Calculations on Pr$_2$Cu$_2$O$_5$ [Pbam, #55] (T = 300 K) with r2SCAN yield a median free path (heat carriers) of 7.1 nm, a median speed (heat carriers) of 2.6 km/s and a median lifetime (heat carriers) of 2.9 ps. With r2SCAN, we obtain for Ag$_2$Sc$_2$GeO$_6$ [C2/m, #12] (T = 300 K) a median free path (heat carriers) of 39 nm, a median speed (heat carriers) of 3.8 km/s and a median lifetime (heat carriers) of 12 ps. With r2SCAN, we obtain for SrZnPF [P4/nmm] (at 300 K) a median free path (heat carriers) of 31 nm, a median speed (heat carriers) of 2.5 km/s and a median lifetime (heat carriers) of 10 ps. Calculations on Y$_2$Ag$_2$SeS$_3$ [Cm, #8] (T = 300 K) with r2SCAN yield a median free path (heat carriers) of 21 nm, a median speed (heat carriers) of 2.0 km/s and a median lifetime (heat carriers) of 9.6 ps. Calculations on Ba$_2$WN$_3$ [P$\bar{1}$, #2] (T = 600 K) with r2SCAN yield a median free path (heat carriers) of 12 nm, a median speed (heat carriers) of 2.1 km/s and a median lifetime (heat carriers) of 5.2 ps. Calculations on monoclinic CaSi$_2$O$_5$ (T = 300 K) with r2SCAN yield a median free path (heat carriers) of 33 nm, a median speed (heat carriers) of 4.9 km/s and a median lifetime (heat carriers) of 5.9 ps. With r2SCAN, we obtain for VN [I4$_1$md, #109] (T = 600 K) a median free path (heat carriers) of 33 nm, a median speed (heat carriers) of 5.8 km/s and a median lifetime (heat carriers) of 6.4 ps. Calculations on Cu2Al2TeS3 [C2] (at 300 K) with r2SCAN yield a median free path (heat carriers) of 170 nm, a median speed (heat carriers) of 2.8 km/s and a median lifetime (heat carriers) of 58 ps. Calculations on ilmenite MgTiO$_3$ (T = 600 K) with r2SCAN yield a median free path (heat carriers) of 16 nm, a median speed (heat carriers) of 4.7 km/s and a median lifetime (heat carriers) of 3.2 ps. Calculations on Ca$_4$As$_2$Te [Fd$\bar{3}$m, #227] (T = 300 K) with r²SCAN+rVV10 yield a median free path (heat carriers) of 26 nm, a median speed (heat carriers) of 1.9 km/s and a median lifetime (heat carriers) of 13 ps. With r2SCAN, we obtain for half-Heusler TiNiGe [F-43m] (at 600 K) a median free path (heat carriers) of 22 nm, a median speed (heat carriers) of 3.4 km/s and a median lifetime (heat carriers) of 5.9 ps. Calculations on Sr$_2$BiAlSe$_5$ [Cmc2$_1$, #36] (T = 600 K) with r²SCAN+rVV10 yield a median free path (heat carriers) of 7.0 nm, a median speed (heat carriers) of 1.6 km/s and a median lifetime (heat carriers) of 4.2 ps.